- Hf4BN3 (P63/mmc): the RPA on the bulk modulus (on r2SCAN's orbitals) random phase approximation (RPA) bulk modulus B 253 GPa